Calculated properties

Q: What does r²SCAN give for A15 Mo3Si [Pm-3n] (+3% biaxial strain in the (001) plane, other dimensions held)?
A: The reflectance R at λ = 589 nm is 59.50 %, the index of refraction at 589 nm is 4.445, the Im(ñ) at 589 nm is 3.775, the index of refraction at 193 nm is 1.734 and the Im(ñ) at 193 nm is 2.765.

Task: estimate the r²SCAN result for Ba3Tl2O6 [I4/mmm].
Answer: reflectance R at λ = 589 nm 16.43 %, index of refraction at 589 nm 2.241, Im(ñ) at 589 nm 0.472, index of refraction at 193 nm 2.022 and Im(ñ) at 193 nm 0.980

Q: What does PBEsol give for Pt2Ni3B2 [C2/m] (at 1.5 GPa)?
A: The reflectance R at λ = 589 nm is 59.74 %, the index of refraction at 589 nm is 2.534, the Im(ñ) at 589 nm is 3.562, the index of refraction at 193 nm is 1.933 and the Im(ñ) at 193 nm is 1.687.

Q: What does PBEsol give for TaW [Pm-3m]?
A: The reflectance R at λ = 589 nm is 50.91 % and the index of refraction at 193 nm is 1.212.